According to DFT (r2SCAN), Gd<sub>3</sub>Y<sub>13</sub>O<sub>24</sub> [C2, monoclinic] has a C<sub>44</sub> of 73.3 GPa, a C<sub>55</sub> of 53.9 GPa, a C<sub>66</sub> of 71.9 GPa, a C<sub>15</sub> of 0.3 GPa, a C<sub>25</sub> of 0.1 GPa and a C<sub>35</sub> of 0.3 GPa.
According to DFT (r2SCAN), sodium hydrogen cyanamide (NaCN<sub>2</sub>H) [Pbcm, orthorhombic] has a C<sub>11</sub> of 44.9 GPa, a C<sub>12</sub> of 23.3 GPa, a C<sub>13</sub> of 11.3 GPa, a C<sub>22</sub> of 91.7 GPa, a C<sub>23</sub> of 21.9 GPa and a C<sub>33</sub> of 49.0 GPa.